Calculated properties

Crystal	Symmetry	Method	Result
monoclinic SbO(PO$_4$)	C2/c	the study of doping limits (r²SCAN+rVV10, against HSE06's band edges)	p-type doping limit relative to the valence band maximum 1.08 eV; E$_C$ − E$_F$ at the n-type doping limit -0.74 eV
Er6PtBr10	P-1	the study of doping limits (r²SCAN+rVV10, against HSE06's band edges)	p-type doping limit relative to the valence band maximum -0.71 eV